triclinic C14H26NiO6 in P-1 / r2SCAN+rVV10 / VB effective density of states at 300 K: 6.2e+20 cm^-3 / E(VB) − E(VB−1) in the spin channel of the valence-band maximum: 0.54 eV / separation of the valence-band edges of the two spin channels: 0.34 eV
orthorhombic LaAl4 in Immm, Hf substitutional on La (HfLa), 1 in 5 / PBEsol / lattice constant a: 4.192 angstrom / unit-cell parameter b: 4.195 angstrom / lattice parameter c: 11.45 angstrom / average bond length at the dopant site (16 nearest neighbors): 3.364 angstrom / lattice volume change on a per-atom basis: -3.024 %
Sr on SiGe(110) / r2SCAN with HSE06 band edges / n-type Schottky barrier height: 0.67 eV / p-type Schottky barrier height: 0.36 eV
triclinic Zn15PtHf16O48 in P1, (101) facet / r²SCAN (remark: may be polar) / surface energy σ: 1.43 J/m2
hexagonal U3HfSb5 in P63/mcm / r2SCAN+rVV10 / DOS at EF with SOC: 0.62 per eV per atom
monoclinic LuScAu2O6 in P2/m / mBEEF / atomic volume: 13.5 A^3/atom
RbCaUCl6 in P-31c / r2SCAN+U / depth of the other spin channel's band edge below the valence band maximum: 3.37 eV / CBM offset between the two spin channels: 0.52 eV
FeCo2Ir in Fm-3m / r²SCAN / total magnetic moment per atom: 2.01 μB per atom
Sc2MgPd4Al in R-3m / r²SCAN / unscreened Drude plasma frequency ħω_p: 5.76 eV / energy of the lowest-lying plasmon: 12.20 eV / plasmonic FOM (−Re ε/Im ε) at 633 nm: 0.51 / opaque-surface solar absorptance α_sol: 34 % / daylight transmittance of a 10 nm film: 51 % / hyperbolic bandwidth: 0.00 eV
m-lithium metazirconate / r²SCAN / electron polaron level below the CBM: 1.70 eV / EST (electron): 0.36 eV / depth of the small electron polaron state localised on zirconium: 1.70 eV
rhombohedral Al2O3(01-12) on top of orthorhombic GeSe(100) / r2SCAN+rVV10 / work of separation: 0.485 J/m2 / shortest interatomic distance across the interface: 2.68 angstrom / interfacial dipole shift: -0.175 eV
trigonal SrMg2Sb2(0001)/rhombohedral Bi2Se3(0001) stack / r2SCAN+rVV10 with HSE06 band edges / hole barrier from SrMg2Sb2 into Bi2Se3: 1.14 eV / electron barrier from Bi2Se3 into SrMg2Sb2: 2.21 eV